Computed values

Calculations on (CH₃Cl)₂(Cl₂) in P2₁/c with rev-vdW-DF2 yield a unit cell volume of 362.2 Å³ and a number of atoms in the cell of 24. With HSE06, we obtain for RbAgGaF₆ in C2 a unit cell volume of 326.1 Å³ and a number of formula units Z of 2. Calculations on InGaNAs in Pmn2₁ with HISS yield a unit cell volume of 146.2 Å³ and a number of formula units Z of 2. With r²SCAN, we obtain for Cs₂ThBr₅I in I4mm a unit cell volume (18 atoms) of 760.6 Å³ and a volume per atom of 42.26 Å³. Calculations on tantalum arsenide in I4₁md with HISS yield a unit cell volume of 136.0 Å³ and a number of atoms in the cell of 8. Calculations on SrMgIn₃ in I-4m2 with r²SCAN yield a unit cell volume of 279.2 Å³, a number of atoms in the cell of 10 and a volume per atom of 27.92 Å³. With PBEsol, we obtain for Ta2TiNb3Pt2 in C2 a unit cell volume (16 atoms) of 266.3 Å³ and a volume per atom of 16.65 Å³. Calculations on Ti₅CrSn₂O in Cm with PBEsol yield a unit cell volume (Z = 2) of 270.9 Å³.